DFT-r2SCAN predicts that orthorhombic Fe14GaGe in Cmmm has a Ge 4s orbital occupancy per atom of 1.5, a normalized first moment of the occupied Ge 4s projected density of states about EF of -9.86 eV, a Ge 4p orbital occupancy per atom of 3.3 and a normalized first moment of the occupied Ge 4p projected density of states about EF of -4.58 eV.
DFT-r2SCAN predicts that La2MnPd3P4 in P-4m2 has a Pd 4d orbital occupancy per atom of 9.1, a normalized first moment of the occupied Pd 4d projected density of states about EF of -4.11 eV, a P 3p orbital occupancy per atom of 3.7 and a normalized first moment of the occupied P 3p projected density of states about EF of -4.07 eV.
DFT-r2SCAN predicts that orthorhombic Sc4FeGe8 in Pmm2 has a Ge 4p orbital occupancy per atom of 2.8 and a normalized first moment of the occupied Ge 4p projected density of states about EF of -3.32 eV.
r2SCAN+rVV10 predicts that monoclinic RbHBrF in Cm has a Rb 4p orbital occupancy per atom of 6.0, a mean energy of the filled rubidium 4p states measured from the valence band edge of -8.74 eV, a H 1s orbital occupancy per atom of 0.3, a mean energy of the filled hydrogen 1s states measured from the valence band edge of -6.39 eV, a Br 4p orbital occupancy per atom of 5.7 and a mean energy of the filled bromine 4p states measured from the valence band edge of -0.45 eV.
DFT-r2SCAN predicts that Pd7ZnP2Te2 in I4/mmm has a Pd 4d orbital occupancy per atom of 9.3, a normalized first moment of the occupied Pd 4d projected density of states about EF of -3.25 eV, a Zn 3d orbital occupancy per atom of 10, a normalized first moment of the occupied Zn 3d projected density of states about EF of -6.89 eV, a P 3p orbital occupancy per atom of 3.4 and a normalized first moment of the occupied P 3p projected density of states about EF of -4.13 eV.
DFT-r2SCAN gives LaNb2N4 in Cmcm a N 2p orbital occupancy per atom of 4.0 and a normalized first moment of the occupied N 2p projected density of states about EF of -3.96 eV.
DFT-r2SCAN gives tetragonal ZrRhIrGa in I-4m2 a Ga 4s orbital occupancy per atom of 1.2, a normalized first moment of the occupied Ga 4s projected density of states about EF of -7.42 eV, a Ga 4p orbital occupancy per atom of 2.3 and a normalized first moment of the occupied Ga 4p projected density of states about EF of -3.86 eV.
r2SCAN+rVV10 predicts that monoclinic KLiAgI3 in P2_1/m has a K 3p orbital occupancy per atom of 6.0, a mean energy of the filled potassium 3p states measured from the valence band edge of -13.23 eV, an Ag 4d orbital occupancy per atom of 10, a mean energy of the filled silver 4d states measured from the valence band edge of -2.66 eV, an I 5p orbital occupancy per atom of 5.6 and a mean energy of the filled iodine 5p states measured from the valence band edge of -1.67 eV.
DFT-r2SCAN gives orthorhombic Ca2Ni5Cu5 in Pmmm a Ni 3d orbital occupancy per atom of 9.0, a normalized first moment of the occupied Ni 3d projected density of states about EF of -1.49 eV, a Cu 3d orbital occupancy per atom of 9.8 and a normalized first moment of the occupied Cu 3d projected density of states about EF of -3.06 eV.
DFT-r2SCAN predicts that hexagonal Ta2Fe3Si in P6_3/mmc has a Ta 5d orbital occupancy per atom of 4.1, a normalized first moment of the occupied Ta 5d projected density of states about EF of -2.65 eV, a Fe 3d orbital occupancy per atom of 6.8, a normalized first moment of the occupied Fe 3d projected density of states about EF of -2.79 eV, a Si 3p orbital occupancy per atom of 3.2 and a normalized first moment of the occupied Si 3p projected density of states about EF of -4.45 eV.
r2SCAN+U gives tetragonal Pb2TiVO6 in I4mm a V 3d orbital occupancy per atom of 3.0, a mean energy of the filled vanadium 3d states measured from the valence band edge of -3.53 eV, an O 2p orbital occupancy per atom of 4.9 and a mean energy of the filled oxygen 2p states measured from the valence band edge of -3.66 eV.
r2SCAN+rVV10 predicts that Tl2PuBrCl4 in R-3m has a Tl 6s orbital occupancy per atom of 2.0, a mean energy of the filled thallium 6s states measured from the valence band edge of -4.05 eV, a Tl 6p orbital occupancy per atom of 0.7, a Pu 6d orbital occupancy per atom of 1.7, a Pu 5f orbital occupancy per atom of 5.3 and a mean energy of the filled plutonium 5f states measured from the valence band edge of -0.67 eV.
DFT-r2SCAN predicts that HfBe5 in P6/mmm has a Hf 5d orbital occupancy per atom of 2.8 and a normalized first moment of the occupied Hf 5d projected density of states about EF of -2.26 eV.
r2SCAN+U gives monoclinic Cs2Co(SO4)2·6H2O in P2_1/c a Cs 5p orbital occupancy per atom of 6.0, a mean energy of the filled cesium 5p states measured from the valence band edge of -6.35 eV, a Co 3d orbital occupancy per atom of 7.2, a mean energy of the filled cobalt 3d states measured from the valence band edge of -1.95 eV, a H 1s orbital occupancy per atom of 0.4 and a mean energy of the filled hydrogen 1s states measured from the valence band edge of -7.57 eV.
DFT-r2SCAN predicts that tetragonal LaSeS in I4/mmm has a La 5d orbital occupancy per atom of 1.7, a La 4f orbital occupancy per atom of 0.2, a normalized first moment of the occupied La 4f projected density of states about EF of -2.66 eV, a Se 4p orbital occupancy per atom of 4.2, a normalized first moment of the occupied Se 4p projected density of states about EF of -3.57 eV and a S 3p orbital occupancy per atom of 4.6.
r2SCAN+rVV10 predicts that BiGa2Se4 in P4/nnc has a Ga 4p orbital occupancy per atom of 1.7, a Se 4p orbital occupancy per atom of 4.5 and a mean energy of the filled selenium 4p states measured from the valence band edge of -2.20 eV.